Calculated properties

h-BN (space group P63/mmc); r²SCAN; electron-phonon coupling λ with 0.05 holes per atom in r2SCAN: 0.16; logarithmic mean energy of the phonons that couple with 0.05 holes per atom in r2SCAN: 38.1 meV; superconducting temperature by anisotropic theory with 0.05 holes per atom in r2SCAN: 0.0 K; superconducting temperature with 0.05 holes per atom in r2SCAN: 0.0 K